Simulation summary

[r²SCAN+SOC] BaSnAs [P2_1/m]: conventional cell volume = 196.8 Å³, number of formula units Z = 2
[DFT-PBEsol] Ba2Mo2NO5 [P4/mmm]: unit cell volume = 128.9 Å³, number of atoms in the cell = 10, volume per atom = 12.89 Å³
[DFT-PBE] Al2SbBi [R3m]: unit cell volume (hexagonal axes) = 381.9 Å³, number of formula units Z = 3
[PBE+D3(BJ)] TiPtSTe3 [Pm]: unit cell volume (6 atoms) = 139.5 Å³
[r²SCAN+D3(BJ)-ATM] elpasolite Na2LiAlH6: unit cell volume (40 atoms) = 378.6 Å³, volume per atom = 9.464 Å³
[DFT-r2SCAN] Ac6WO12 [R-3]: cell volume (hexagonal axes) = 1005 Å³, number of atoms in the cell = 57
[PET-OMat-S (machine-learned potential)] V4WAl [P4/mmm]: volume of the conventional unit cell (Z = 1) = 85.25 Å³, volume per atom = 14.21 Å³
[EAM (force field)] Ag3Co3Al [R3m]: volume of the conventional unit cell (hexagonal axes) = 305.6 Å³, number of atoms in the cell = 21
[MACE-MPA-0 (machine-learned potential)] Zn3InGaSe6 [R3m]: cell volume (hexagonal axes) = 843.9 Å³, number of formula units Z = 3
[PBE+U] Na4AuFeO5 [Cmcm]: cell volume V = 603.7 Å³, number of formula units Z = 4, volume per atom = 13.72 Å³
[BEEF-vdW] Ni2PtCu4Al3 [P3m1]: unit-cell volume (10 atoms) = 145.5 Å³
[rev-vdW-DF2] TiMoSnS6 [R3]: volume of the unit cell (hexagonal axes) = 554.0 Å³, number of formula units Z = 3, volume per atom = 20.52 Å³
[DFT-r2SCAN] Mg2Fe13V8O32 [C2/m]: unit cell volume (Z = 2) = 1164 Å³
[r²SCAN+rVV10] UO2Cl2 [Pnma]: cell volume (Z = 4) = 414.2 Å³
[DFT-PBEsol] Mg2HgZnTe4 [I-42m]: volume of the conventional unit cell = 514.5 Å³, number of formula units Z = 2, volume per atom = 32.16 Å³
[PET-OMat-S (machine-learned potential)] ordered In0.5Ga0.25Al0.25Sb [Pmm2]: unit cell volume (8 atoms) = 265.7 Å³
[DFT-PBEsol] bcc Sn [Im-3m]: unit cell volume = 52.52 Å³, number of atoms in the cell = 2
[DFT-PBEsol] CaCoGe2 [Cmcm]: conventional cell volume = 285.0 Å³, number of formula units Z = 4
[r²SCAN+rVV10] K2PdI5 [P4/mcc]: unit cell volume (Z = 2) = 650.7 Å³
[DFT-r2SCAN] TaCo3 [Fmmm]: volume of the unit cell (Z = 4) = 193.7 Å³, volume per atom = 12.11 Å³
[DFT-r2SCAN] WPt4 [I4/m]: unit cell volume (Z = 2) = 152.2 Å³, volume per atom = 15.22 Å³
[DFT-r2SCAN] hexagonal lithium iodate: cell volume V (10 atoms) = 133.6 Å³
[DFT-r2SCAN] Mg2AuAl [Cmcm]: volume of the unit cell = 295.7 Å³, number of atoms in the cell = 16, volume per atom = 18.48 Å³
[r²SCAN+rVV10] Eu3(PO4)2 [P-3]: volume of the unit cell (13 atoms) = 213.5 Å³, volume per atom = 16.42 Å³